First-principles data

AlSbOF6 [C2/m, #12] by r²SCAN -> magnetization M 0.00 Bohr magnetons per atom
MgMn2O4 [Pm, #6] by r²SCAN+U -> magnetization M 0.00 Bohr magnetons per atom; vs expt.: MgMn2O4 (phase not stated): saturation moment per atom = 0.029 μB (4.2 K, approximate)
BaCuScS3 [Cmcm, #63] by HSE06 -> magnetization M 0.00 Bohr magnetons per atom
Cs2ThTeO6 [Fm-3m, #225] by r²SCAN -> magnetization M 0.00 Bohr magnetons per atom
NiBrCl2 [P-1, #2] by r²SCAN+rVV10 (remark: the magnetic order is undecided) -> magnetization M 0.50 Bohr magnetons per atom
PbZrS2 [P63/mmc, #194] by PBEsol -> magnetization M 0.00 Bohr magnetons per atom
Cs2NaAlBr6 [Fm-3m] by HSE06 -> magnetization M 0.00 Bohr magnetons per atom
Sr2Co2O5 [Pmmm, #47] by r²SCAN -> magnetization M 0.00 Bohr magnetons per atom
rock-salt CsBr by r²SCAN+rVV10 -> magnetization M 0.00 Bohr magnetons per atom
Pd2CuAuBe [P4/nmm, #129] by r²SCAN -> magnetization M 0.00 Bohr magnetons per atom
Cs2Cu4ClF11 [C2] by r²SCAN -> magnetization M 0.00 Bohr magnetons per atom
ZrMoSi [Pnma, #62] by r²SCAN -> magnetization M 0.00 Bohr magnetons per atom
Th3Ru [I-42m, #121] by r²SCAN -> magnetization M 0.00 Bohr magnetons per atom
Y2O2Te [P-3m1, #164] by r²SCAN -> magnetization M 0.00 Bohr magnetons per atom
LaAl2Si2 [P-3m1, #164] by r²SCAN -> magnetization M 0.00 Bohr magnetons per atom
YTi6Rh3 [Cmcm] by r²SCAN -> magnetization M 0.00 Bohr magnetons per atom
L10 TiGa by r²SCAN -> magnetization M 0.00 Bohr magnetons per atom
MnH2F3(HF2) [C2, #5] by r²SCAN+U+rVV10 -> magnetization M 0.00 Bohr magnetons per atom
Cu(NO3)2 [C2/c, #15] by PBEsol -> magnetization M 0.00 Bohr magnetons per atom
AgHg4 [Im-3m, #229] by r²SCAN -> magnetization M 0.00 Bohr magnetons per atom
YRh4Al6 [P-6m2, #187] by r²SCAN -> magnetization M 0.00 Bohr magnetons per atom
RbAg2As [I41/amd, #141] by r²SCAN+rVV10 -> magnetization M 0.00 Bohr magnetons per atom
delafossite TmAgO2 by r²SCAN (remark: 4f moments left out) -> magnetization M 0.00 Bohr magnetons per atom
KMnBr2Cl2 [R3, #146] by PBE -> magnetization M 0.00 Bohr magnetons per atom